Computed values

Mg2ZnNi (P4/mmm)
functional: PET-OMat-S (machine-learned potential)
volume of the unit cell: 62.72 Å³
number of atoms in the cell: 4

Ga5AlP6 (Pmm2, No. 25)
functional: GGA-PBEsol
volume of the conventional unit cell: 242.1 Å³
number of atoms in the cell: 12
volume per atom: 20.17 Å³

ScMg3AlO6 (R3m, No. 160)
functional: DFT-LDA
unit cell volume (hexagonal axes, Z = 3): 358.4 Å³

InGaSe3 (P21/m, No. 11)
functional: PET-OMAD-S+D3(BJ) (machine-learned potential)
cell volume (Z = 2): 251.0 Å³
volume per atom: 25.10 Å³

La3NdS4F4 (I4mm, No. 107)
functional: SevenNet-0 (machine-learned potential)
unit cell volume (Z = 2): 455.3 Å³

V6(P3O10)(P2O7)2 (P21/m, No. 11)
functional: r²SCAN+U
unit-cell volume: 862.8 Å³
number of formula units Z: 2
volume per atom: 11.66 Å³

NiAuSb2 (P-3m1, No. 164)
functional: r²SCAN
unit-cell volume: 81.44 Å³
number of atoms in the cell: 4
volume per atom: 20.36 Å³

WRe5Ga6Si6 (Pmm2)
functional: r²SCAN
volume of the unit cell: 247.0 Å³
number of atoms in the cell: 18

PtHgCd (Pmmm, No. 47)
functional: r²SCAN
cell volume (3 atoms): 66.03 Å³
volume per atom: 22.01 Å³

V3S2Se3Te (Cm, No. 8)
functional: rVV10
conventional cell volume: 375.1 Å³
number of atoms in the cell: 18

TaNb2Ga (P4/mmm, No. 123)
functional: r²SCAN+rVV10
unit-cell volume: 68.19 Å³
number of formula units Z: 1

KBH4 (P42/nmc)
functional: revPBE+D3
unit cell volume (12 atoms): 143.2 Å³